First-principles data

CaLaIrZn (space group Amm2); PET-OMat-S (machine-learned potential); volume of the unit cell: 198.7 Å³; number of formula units Z: 2
rhombohedral ZnNi₂Mn (space group R3̄m); r²SCAN (remark: not the ground state); volume of the unit cell (hexagonal axes, 12 atoms): 143.2 Å³
hexagonal aluminum diboride (space group P6/mmm); r²SCAN; volume of the unit cell (3 atoms): 25.36 Å³
orthorhombic Ga₃YLa₂In₃ (space group Amm2); PET-OMAD-S (machine-learned potential); volume of the unit cell (Z = 2): 428.9 Å³